Task: estimate the PBEsol result for V4Fe5Ga (space group P4/mmm) (remark: other calculations of this phase find no net moment).
Answer: magnetic moment per formula unit 2.31 μB

Q: What does r²SCAN+U give for CsFe3O4 (space group I-42d)?
A: The M_tot per f.u. is 0.00 Bohr magnetons.

Task: estimate the r²SCAN+rVV10 result for Si2H(OH) (space group Cm).
Answer: net moment per formula unit 0.00 μB

Q: What does r²SCANh give for Al₅As₃Se₃ (space group Pmm2)?
A: The total magnetic moment per formula unit is 0.00 μB.

Task: estimate the PBE result for KAgMnS₂ (space group I4̄m2) (remark: not the ground state).
Answer: total spin moment per formula unit 5.0 μB

Q: What does r²SCAN give for UWO₅ (space group P222₁)?
A: The net moment is 0.00 μB/formula unit.

Q: What does r²SCAN give for Hf₂CN (space group P4/mmm)?
A: The magnetic moment per formula unit is 0.00 μB.

Q: What does r²SCAN+rVV10 give for Si₂CO₆ (space group P2₁/c)?
A: The magnetic moment is 0.00 μB per formula unit.

Q: What does PBE give for BaCd₃In₂ (space group P6/mmm)?
A: The total magnetic moment per formula unit is 0.00 μB.

Task: estimate the LDA result for Mn5Zn (space group Cmmm) (remark: another spin order may be lower).
Answer: magnetic moment per formula unit 2.80 μB

Q: What does r²SCAN give for Sm₂W₂C₃ (space group C2/m) (remark: 4f moments left out)?
A: The magnetic moment is 0.00 μB/formula unit.

Q: What does r²SCAN+rVV10 give for Na4Zn2SnGe (space group Pmmn)?
A: The total spin moment is 0.00 μB per formula unit.

Q: What does r²SCAN give for MgCrO₃ (space group Pm3̄m) (remark: another spin order may be lower)?
A: The M_tot per f.u. is 2.0 Bohr magnetons.

Q: What does r²SCAN give for TmZrSb (space group I4/mmm) (remark: 4f moments left out; the magnetic order is undecided)?
A: The total spin moment is 0.16 μB per formula unit.

Task: estimate the r²SCAN+rVV10 result for CsB₄H (space group I4/mmm).
Answer: net magnetic moment 0.00 μB/formula unit

Task: estimate the r²SCAN result for La2Co2Rh3B4 (space group Fmmm).
Answer: magnetic moment 0.00 μB/formula unit

Q: What does PBEsol give for CsUAuSe₃ (space group Cmcm)?
A: The M_tot per f.u. is 2.00 Bohr magnetons.

Task: estimate the r²SCAN result for TiPd5Ge (space group P4/mmm).
Answer: magnetic moment 0.00 μB/formula unit

Q: What does r²SCAN+rVV10 give for SrMg2Ag4 (space group I4/mmm)?
A: The magnetic moment per formula unit is 0.00 μB.

Q: What does r²SCAN give for Cu₃Au₃Nb₂Se₈ (space group R3m)?
A: The magnetic moment is 0.00 μB per formula unit.

Task: estimate the r²SCAN+rVV10 result for Sc₃Sb₂Te (space group Immm).
Answer: magnetic moment 0.00 μB/formula unit

Q: What does AM05 give for BiFe2AlO6 (space group R3)?
A: The total magnetic moment is 0.00 μB per formula unit.

Q: What does HSE06 give for CoNiCu3 (space group R3m)?
A: The net magnetic moment is 2.80 μB per formula unit.

Task: estimate the PBEsol result for infinite-layer CaCoO₂ (space group P4/mmm) (remark: doubtful; another spin order may be lower).
Answer: magnetic moment 1.95 μB/formula unit

Task: estimate the r²SCAN+rVV10 result for SnMo₂O₇ (space group Cmmm) (remark: the magnetic order is undecided).
Answer: total magnetic moment 0.18 μB per formula unit

Task: estimate the PBEsol result for CsRbFeH₄ (space group I4̄m2) (remark: another spin order may be lower).
Answer: net moment 2.00 μB/formula unit

Q: What does r²SCAN give for Y₈C₃N (space group R3̄m)?
A: The total spin moment is 1.41 μB/formula unit.

Q: What does N12 give for Mn2IrRh2PtGa2 (space group P-4m2) (remark: another spin order may be lower)?
A: The magnetic moment is 8.86 μB per formula unit.

Q: What does r²SCAN+rVV10 give for trigonal Cr₂S₃ (remark: the magnetic order is undecided)?
A: The magnetic moment is 0.00 μB/formula unit.

Task: estimate the PBE result for MnFe₂Pt₃Ni₆ (space group Pmm2) (remark: another spin order may be lower).
Answer: total spin moment 14.57 μB per formula unit

Q: What does PBEsol give for Cd3Mn3Se4Te2 (space group P3m1) (remark: not the ground state)?
A: The net magnetic moment is 14.87 μB per formula unit.

Q: What does PBEsol give for Rb2MnCl4Br2 (space group I4/mmm) (remark: another spin order may be lower)?
A: The net magnetic moment is 3.00 μB per formula unit.